HSE06 hybrid DFT run on Pt (P63/mmc) finished: unit cell volume = 60.72 Å³, number of atoms in the cell = 4